DFT results

Bi2Th3O6Se3 [P-3m1, trigonal] was studied in DFT-r2SCAN, where its magnetization M equals 0.00 μ_B/atom.
CsAc2CuTeS3 [Cmcm] was studied in DFT-r2SCAN, where its magnetization M equals 0.00 μ_B/atom.
BiInSe [R-3m, rhombohedral] was studied in r2SCAN+rVV10, where its magnetization M equals 0.00 μ_B/atom.
CoPdNi [P3m1, trigonal] was studied in PW91, where its magnetization M equals 0.93 μ_B/atom.
YNbGe [P4/nmm, tetragonal] was studied in DFT-r2SCAN, where its magnetization M equals 0.23 μ_B/atom.
Within HSEsol, CdB2Te4 [I-4] is found to have a magnetization M of 0.00 μ_B/atom.
AgHgNO3 [Cm] was studied in r2SCAN+D4, where its magnetization M equals 0.00 μ_B/atom.
Li2CaSc3Al4 [P4/mmm, tetragonal] was studied in DFT-r2SCAN, where its magnetization M equals 0.00 μ_B/atom.
Within DFT-r2SCAN, Sr4Al4Si4H3 [P3m1, trigonal] is found to have a magnetization M of 0.06 μ_B/atom.
Within DFT-HSE06, Ba2Mg(BO3)2 [R-3m, rhombohedral] is found to have a magnetization M of 0.00 μ_B/atom.
Within r2SCAN+U, K2CoPdF6 [P21/c] is found to have a magnetization M of 0.10 μ_B/atom.
In7Zr2Se6Cl9 [P-6, hexagonal] was studied in HSE06+D3, where its magnetization M equals 0.00 μ_B/atom.
Within r2SCAN+rVV10, Sr3Cu4 [R-3m, rhombohedral] is found to have a magnetization M of 0.00 μ_B/atom.
Within DFT-r2SCAN, hexagonal ZnTe [P6_3mc, hexagonal] is found to have a magnetization M of 0.00 μ_B/atom.
Within DFT-r2SCAN, Sc2Mo3Sn4 [Immm, orthorhombic] is found to have a magnetization M of 0.02 μ_B/atom.
LiMn3CrTe5 [C2/m, monoclinic] was studied in DFT-r2SCAN, where its magnetization M equals 0.80 μ_B/atom.
Within DFT-PBE, ScZr2ON2 [I4/mmm, tetragonal] is found to have a magnetization M of 0.00 μ_B/atom.
HfTi2Ni9 [R-3m, rhombohedral] was studied in DFT-PBE, where its magnetization M equals 0.00 μ_B/atom.
Within DFT-r2SCAN, Si5P4H10 [P1, triclinic] is found to have a magnetization M of 0.00 μ_B/atom.
Na2GeO2Te [Cc, monoclinic] was studied in DFT-r2SCAN, where its magnetization M equals 0.00 μ_B/atom.
Within DFT-r2SCAN, NaV2O5F [I2_12_12_1, orthorhombic] is found to have a magnetization M of 0.00 μ_B/atom.
Sr3PF3 [Pm-3m, cubic] was studied in r2SCAN+rVV10, where its magnetization M equals 0.00 μ_B/atom.
Within r2SCAN+rVV10, H6Si5O2F4 [P1] is found to have a magnetization M of 0.00 μ_B/atom.
Pb2Cl3F [P4_2/mcm, tetragonal] was studied in DFT-HSE06, where its magnetization M equals 0.00 μ_B/atom.